r²SCAN+rVV10 predicts that Ce6S17Si4 (P-1) has a conventional cell volume of 1263 Å³ and a number of atoms in the cell of 54.
TM gives Al4In2P3Sb3 (P3m1) a volume of the unit cell of 311.7 Å³, a number of atoms in the cell of 12 and a volume per atom of 25.98 Å³.
rigid-ion Morse (force field) gives perovskite GeMgO3 a unit cell volume of 187.9 Å³, a number of atoms in the cell of 20 and a volume per atom of 9.394 Å³.
PBE+D3(BJ) predicts that InSb (I-4m2) has a unit-cell volume of 140.6 Å³, a number of atoms in the cell of 4 and a volume per atom of 35.15 Å³.
r²SCAN predicts that BeCuGeLi (F-43m) has a unit cell volume (16 atoms) of 189.9 Å³.
r²SCAN+rVV10 predicts that LiTi3S6 (P-3m1) has a conventional cell volume of 177.9 Å³, a number of formula units Z of 1 and a volume per atom of 17.79 Å³.
GGA-PBE predicts that F8InLiNi2 (I422) has a unit cell volume of 274.9 Å³, a number of formula units Z of 2 and a volume per atom of 11.45 Å³.
MACE-MPA-0 (machine-learned potential) predicts that AgCsPRb (P2_1/m) has a cell volume of 268.4 Å³ and a number of formula units Z of 2.
r²SCAN predicts that MnO3Zn2 (Cmc2_1) has a unit cell volume of 293.8 Å³ and a number of atoms in the cell of 24.
r²SCAN gives AuNi2Ti (Fm-3m) a volume of the conventional unit cell of 214.2 Å³, a number of atoms in the cell of 16 and a volume per atom of 13.39 Å³.
r²SCAN+rVV10 gives C10H12N2O3 (P2_1) a volume of the conventional unit cell (Z = 2) of 518.4 Å³.
r²SCAN gives AgCu2 (I4/mmm) a cell volume (18 atoms) of 241.4 Å³.
AM05 gives InNaS2 (R3m) a cell volume (hexagonal axes, Z = 3) of 259.0 Å³ and a volume per atom of 21.58 Å³.
GGA-PBE gives CuIn (P4/mmm) a cell volume V (2 atoms) of 35.69 Å³ and a volume per atom of 17.85 Å³.
EAM (force field) predicts that Au2Mg (P63/mmc) has a unit cell volume of 110.4 Å³ and a number of formula units Z of 2.
r²SCAN+U predicts that Mn2GeRuO6 (R3) has a unit cell volume (hexagonal axes) of 311.4 Å³ and a number of formula units Z of 3.
LAK gives Zr2Pd3Ag (P4mm) a volume of the conventional unit cell (Z = 1) of 112.4 Å³.
vdW-DF-C09 gives Mg4Sc (I4/m) a volume of the unit cell of 226.5 Å³ and a number of formula units Z of 2.
r²SCAN predicts that CSiZr2 (Pmmn) has a volume of the conventional unit cell of 130.2 Å³, a number of formula units Z of 2 and a volume per atom of 16.27 Å³.
GGA-PBEsol gives Al3CuNi (P3m1) a unit cell volume (5 atoms) of 69.70 Å³ and a volume per atom of 13.94 Å³.
GGA-PBEsol gives CdPb4Te5 (C2/m) a volume of the unit cell (Z = 2) of 641.8 Å³ and a volume per atom of 32.09 Å³.
GGA-PBE gives CaF2-type AuIn2 a unit cell volume (12 atoms) of 299.5 Å³ and a volume per atom of 24.96 Å³.
r²SCAN+rVV10 gives CrMoPt8V2 (Fmmm) (remark: not the ground state; doubtful) a conventional cell volume of 696.7 Å³ and a number of formula units Z of 4.
r²SCAN gives C3Mo2Zr2 (C2/m) a unit cell volume (Z = 2) of 184.1 Å³ and a volume per atom of 13.15 Å³.
r²SCAN gives Au2Zr (I4/mmm) a conventional cell volume (6 atoms) of 112.5 Å³.
GGA-PBE predicts that wurtzite GaN (P63mc) has a unit cell volume (Z = 2) of 47.03 Å³ and a volume per atom of 11.76 Å³.
r²SCAN gives tetragonal BaF4Sn a unit-cell volume of 208.7 Å³ and a number of atoms in the cell of 12.
PET-OMat-S (machine-learned potential) predicts that Nb3Ni2Si4Ta (Cm) has a cell volume V (20 atoms) of 287.6 Å³.
r²SCAN predicts that AgLuTl (P-62m) has a unit-cell volume of 202.6 Å³ and a number of atoms in the cell of 9.
PET-OMAD-S (machine-learned potential) predicts that CGePb (I-4m2) has a unit cell volume of 234.3 Å³ and a number of formula units Z of 4.
PET-OMat-S (machine-learned potential) predicts that Ti2NbCu12 (I4/m) has a volume of the conventional unit cell (30 atoms) of 385.3 Å³ and a volume per atom of 12.84 Å³.
MACE-MPA-0 (machine-learned potential) gives CoCu6Pt (P-6m2) a unit cell volume (Z = 1) of 99.72 Å³.